DFT results

compound & space group & theory & result & measured \\
\hline
orthorhombic NaO4ScTi & Pmc2_1 & HSE06 & calculated least direct gap 4.28 eV & - \\
olivine Mg2O4Si & - & HSE06 & calculated least direct gap 6.70 eV & band gap = 8.7 eV (forsterite, 300 K, normal-incidence specular reflectance) \\
Ca2Au2O7 & Fd-3m & r²SCAN & calculated least direct gap 0.20 eV & - \\
La3InTe6 & Cmc21 & HSE06 & calculated least direct gap 1.70 eV; calculated band gap with spin-orbit coupling 1.35 eV; calculated least direct gap with spin-orbit coupling 1.51 eV & - \\
triclinic C18H12N2O6 & P-1 & r2SCAN+rVV10 & calculated least direct gap 2.28 eV & - \\
PHF4 & Cmcm & HSE06 & calculated least direct gap 9.62 eV & - \\
Ba2SrTeO6 & R-3 & HSE06 & calculated least direct gap 5.41 eV; calculated band gap with spin-orbit coupling 5.29 eV & - \\
CsLiPbCl6 & P312 & HSE06 & calculated least direct gap 2.98 eV; calculated band gap with spin-orbit coupling 2.96 eV; calculated least direct gap with spin-orbit coupling 2.96 eV & - \\
monoclinic C6FeKLi3O12 & C2/c & HSE06 & calculated least direct gap 2.77 eV & - \\
Ag2CoMnCl6 & R3 & r2SCAN+U & calculated least direct gap 2.49 eV & - \\
triclinic Al3B2Li5Te10 & P1 & B3LYP & calculated least direct gap 2.69 eV; calculated band gap with spin-orbit coupling 2.62 eV; density 3.71 g/cm³; energy above competing phases 116 meV/atom & - \\
trigonal Bi2Mg2Sr & P-3m1 & HSE06 & calculated least direct gap 1.13 eV; calculated band gap with spin-orbit coupling 0.48 eV & - \\
tetragonal BeHg4Se5 & I-4 & HSE06 & calculated least direct gap 0.59 eV; calculated band gap with spin-orbit coupling 0.47 eV; density 7.61 g/cm³; energy above competing phases 24 meV/atom & - \\
orthorhombic F11Sc2Zr & Ibam & r²SCAN & calculated least direct gap 1.19 eV & - \\
rhombohedral Ba2C6MgN6O6 & R-3 & HSE06 & calculated least direct gap 5.69 eV & - \\
tetragonal Ca2FeLiN2 & P4_2/mnm & HSE06 & calculated least direct gap 1.96 eV & - \\
cubic spinel CdIn2O4 & - & B3LYP & calculated least direct gap 2.77 eV & - \\
tetragonal Ag2KS4Sb & I-42m & r2SCAN0 & calculated least direct gap 3.41 eV & - \\
tetragonal Br5Cs2FGe & I4mm & HSE06 & calculated least direct gap 2.31 eV; calculated band gap with spin-orbit coupling 2.27 eV & - \\
monoclinic Cl8Mn3Na & C2/m & HSE06 & calculated least direct gap 1.03 eV & - \\
hexagonal H3S3Y & P6_3/m & r²SCAN & calculated least direct gap 2.60 eV & - \\
Al4SiO8 & C2/m & HSE06 & calculated least direct gap 6.72 eV; density 3.56 g/cm³; energy above competing phases 60 meV/atom & Al4SiO8 (2:1 mullite, Pbam): density = 3.125 g/cm³ (298 K, X-ray diffraction); Al4SiO8 (mullite, Pbam): band gap = 7.7 eV (single crystal, electron energy loss) \\
monoclinic B2EuGa2O7 & C2 & HSE06 & calculated least direct gap 2.03 eV & - \\
orthorhombic Ag2BaNb2O7 & Imm2 & HSE06 & calculated least direct gap 2.92 eV; calculated band gap with spin-orbit coupling 2.87 eV & - \\
tetragonal Ba2MoO6Th & I4/m & HSE06 & calculated least direct gap 1.46 eV & - \\
orthorhombic BaF5Sb & Pbcm & GW (G₀W₀@r2SCAN) & calculated least direct gap 8.23 eV; quasiparticle weight at valence top 0.82; quasiparticle weight at conduction bottom 0.87; calculated band gap with spin-orbit coupling 7.98 eV; calculated least direct gap with spin-orbit coupling 8.19 eV & - \\
monoclinic Cu2GdO4 & C2/c & HSE06 & calculated least direct gap 1.88 eV & - \\
triclinic As2F12Pd & P-1 & HSE06 & calculated least direct gap 4.29 eV & - \\
hexagonal BaH3KPd & P6_3/mmc & HSE06 & calculated least direct gap 2.80 eV; calculated band gap with spin-orbit coupling 2.24 eV & - \\
monoclinic F8Pb2Tc & C2/m & HSE06 & calculated least direct gap 4.28 eV & - \\
monoclinic FeGeS & P2_1/c & r²SCAN & calculated least direct gap 0.63 eV & - \\
cubic Fr2H6Ni & Fm-3m & HSE06 & calculated least direct gap 4.49 eV; calculated band gap with spin-orbit coupling 4.34 eV; calculated least direct gap with spin-orbit coupling 4.34 eV & - \\